Calculated properties

monoclinic Hg2P3Cl (C2/c, No. 15), S dopant on a Cl site, Δμ at the growth limit of lowest defect ΔH_f; r2SCAN with HSE06 band edges; E_f(q = +1, E_F = E_VBM) 0.20 eV; E_f(q = -1, E_F = E_VBM) 1.57 eV
orthorhombic Cu2CdGeTe2Se2 (Fmm2, No. 42), Ge-site vacancy, Δμ at the growth limit of lowest defect ΔH_f; r2SCAN+rVV10 with HSE06 band edges; E_f(q = +2, E_F = E_VBM) 2.23 eV; E_f(q = -1, E_F = E_VBM) 3.18 eV; E_f(q = -2, E_F = E_VBM) 3.27 eV; E_f(q = -3, E_F = E_VBM) 3.80 eV
monoclinic SrYF5 (C2/c, No. 15), Sr-on-Y antisite defect, Δμ at the growth limit of lowest defect ΔH_f; r2SCAN with HSE06 band edges (remark: further charges may be stable); E_f(q = -1, E_F = E_VBM) 3.75 eV
beta-AgBiSe2, Bi-on-Ag antisite defect, Δμ at the growth limit of lowest defect ΔH_f; r2SCAN with HSE06 band edges (remark: further charges may be stable); E_f(q = +2, E_F = E_VBM) -0.43 eV; E_f(q = +1, E_F = E_VBM) 0.29 eV; E_f(q = 0, E_F = E_VBM) 1.01 eV
CaBi2HfO6 (R3), Sn on Bi's site, site 3a at 0 0 0.71, in the growth that favours it most; r2SCAN with HSE06 band edges; E_f(q = 0, E_F = E_VBM) 2.16 eV; E_f(q = -1, E_F = E_VBM) 3.90 eV
Ba2ZnN2 (I4/mmm), Zn on N's site, in the growth that favours it most; r2SCAN with HSE06 band edges (remark: further charges may be stable); E_f(q = -2, E_F = E_VBM) 5.43 eV; E_f(q = -3, E_F = E_VBM) 7.08 eV
tetragonal Ag2BeSnSe4 (I-4, No. 82), Sb dopant on a Sn site, Δμ at the growth limit of lowest defect ΔH_f; r2SCAN+rVV10 with HSE06 band edges; E_f(q = +1, E_F = E_VBM) 0.04 eV; E_f(q = 0, E_F = E_VBM) 0.85 eV; E_f(q = -1, E_F = E_VBM) 2.11 eV
monoclinic InSbSe (Pm, No. 6), P dopant on a Se site, Wyckoff position 1a at (0.6, 0, 0.86), chemical potentials most favourable to the defect; r2SCAN+rVV10 with HSE06 band edges; E_f(q = 0, E_F = E_VBM) 1.19 eV; E_f(q = -1, E_F = E_VBM) 1.31 eV
triclinic NaAu(IO3)4 (P1, No. 1), Na-on-Au antisite defect, Δμ from equilibrium with the host's decomposition products; r2SCAN with HSE06 band edges (remark: further charges may be stable); E_f(q = 0, E_F = E_VBM) 1.51 eV; E_f(q = -1, E_F = E_VBM) 3.63 eV; E_f(q = -2, E_F = E_VBM) 5.41 eV
orthorhombic Ag2BiSbSe4 (Imma, No. 74), Pb dopant on a Bi site, Δμ at the growth limit of lowest defect ΔH_f; r2SCAN with HSE06 band edges; E_f(q = 0, E_F = E_VBM) 0.16 eV; E_f(q = -1, E_F = E_VBM) 0.16 eV
wurtzite-stannite Cu2ZnGeS4 (Pmn21), S vacancy, site 4b at 0.24 0.84 0.87, in the growth that favours it most; r2SCAN with HSE06 band edges (remark: further charges may be stable); E_f(q = 0, E_F = E_VBM) 1.78 eV
orthorhombic ZnAlON (Pmc2_1, No. 26), Al-on-Zn antisite defect, Δμ from equilibrium with the host's decomposition products; r2SCAN with HSE06 band edges; E_f(q = +1, E_F = E_VBM) -1.58 eV; E_f(q = 0, E_F = E_VBM) 1.82 eV